Simulation summary

dirubidium chromium tetrachloride in I4/mmm, (100) face, 9.9 Å thick
functional: vdW-DF-cx
density of electronic states g(E) within roughly 0.2 eV on either side of the Fermi level: 0.162 states/eV per atom
spin polarization P close to the Fermi level: 100 %
max. atomic spin moment ms: 3.802 μ_B

Ba2Pd2Ga in R-3m
functional: r2SCAN+rVV10
imaginary part of the interband dielectric function at 0.5 eV: 45
imaginary part of the interband dielectric function at 0.75 eV: 30
imaginary part of the interband dielectric function at 1 eV: 17
imaginary part of the interband dielectric function at 1.25 eV: 14
imaginary part of the interband dielectric function at 1.5 eV: 11
imaginary part of the interband dielectric function at 2 eV: 6.6